Simulation summary

## orthorhombic Cu2Ga2HfSnO8 in Imm2
PBEsol results
unit cell volume: 322.8 Å³
number of formula units Z: 2

## tetragonal V2Pd3 in I4/mmm
PET-MAD-S 1.6 (machine-learned potential) results
unit cell volume: 141.6 Å³
number of atoms in the cell: 10

## tetragonal HfSF2 in P4/mmm
AM05 results
cell volume: 81.94 Å³
number of formula units Z: 1
volume per atom: 20.48 Å³

## α-Ga2O3 in R-3c
r2SCAN results
unit cell volume (hexagonal axes, 30 atoms): 291.0 Å³

## D022 NbNi3
MS-PBEl results
unit cell volume (8 atoms): 96.06 Å³
volume per atom: 12.01 Å³

## monoclinic Ge2Mg2SeS2Te in Cm
PET-MAD-S 1.6 (machine-learned potential) results
cell volume V: 354.7 Å³
number of formula units Z: 2

## orthorhombic LaIn5 in Immm
r2SCAN+rVV10 results
unit-cell volume: 314.3 Å³
number of formula units Z: 2

## Al3S4 in C2/m
MACE-MPA-0 (machine-learned potential) results
volume of the unit cell: 241.4 Å³
number of formula units Z: 2
volume per atom: 17.24 Å³

## orthorhombic Si5CGe4 in Imm2
PET-OMat-S (machine-learned potential) results
unit cell volume (Z = 2): 381.0 Å³
volume per atom: 19.05 Å³

## trigonal GeSiCSn in P3m1
PBEsol results
volume of the conventional unit cell (12 atoms): 219.0 Å³

## In3AlO6 in R-3
r2SCAN results
unit cell volume (hexagonal axes, 60 atoms): 709.8 Å³

## AgHg2AsS4 in Cm
r2SCAN+rVV10 results
unit cell volume (Z = 2): 375.2 Å³

## β-NaN3
vdW-DF2 results
unit cell volume (hexagonal axes): 176.0 Å³
number of atoms in the cell: 12

## rhombohedral Bi2CrAlO6 in R3
HSE06 results
volume of the unit cell (hexagonal axes): 345.7 Å³
number of formula units Z: 3
volume per atom: 11.52 Å³

## rhombohedral Ta2Mo4Co7 in R3m
r2SCAN results
remark: doubtful
unit cell volume (hexagonal axes, 39 atoms): 513.9 Å³
volume per atom: 13.18 Å³

## BaLaMoO4 in I4mm
r2SCAN results
cell volume: 212.7 Å³
number of formula units Z: 2